{"compound": "GeSi9", "space_group": "Imm2, orthorhombic", "method": "GFN1-xTB (tight binding)", "cell volume V [Å³]": 444.1, "number of formula units Z": 2}
{"compound": "CsNbS2", "space_group": "P-6m2", "method": "PET-OMat-S (machine-learned potential)", "volume of the unit cell [Å³]": 91.91, "number of formula units Z": 1}
{"compound": "GdCuMg14Se16", "space_group": "Fmm2, orthorhombic", "method": "DFT-r2SCAN", "unit cell volume (128 atoms) [Å³]": 2676, "volume per atom [Å³]": 20.91}
{"compound": "BaBi2O6", "space_group": "P-31m, trigonal", "method": "DFT-r2SCAN", "unit cell volume [Å³]": 157.3, "number of formula units Z": 1}
{"compound": "Ag2CO3 (disilver carbonate)", "space_group": "P21/m, monoclinic", "method": "DFT-PBEsol", "cell volume [Å³]": 147.7, "number of atoms in the cell": 12}
{"compound": "Sr2AlNbO6", "space_group": "Fm-3m", "method": "DFT (LDA)", "cell volume V [Å³]": 457.3, "number of atoms in the cell": 40}
{"compound": "Zn3AsClI2", "space_group": "Pm, monoclinic", "method": "PET-OMAD-S+D3(BJ) (machine-learned potential)", "volume of the conventional unit cell [Å³]": 186.9, "number of atoms in the cell": 7}
{"compound": "ZrB12", "space_group": "Fm-3m", "method": "PBEsol+D3(BJ)-ATM", "conventional cell volume [Å³]": 393.6, "number of formula units Z": 4}